DFT results

When B2NSb (space group P-6m2) is calculated with rev-vdW-DF2, the volume of the unit cell is 61.57 Å³, the number of atoms in the cell is 4 and the volume per atom is 15.39 Å³.
When orthorhombic VHf2NbO8 (space group Cmm2, #35) is calculated with r²SCAN, the unit-cell volume is 282.2 Å³ and the number of formula units Z is 2.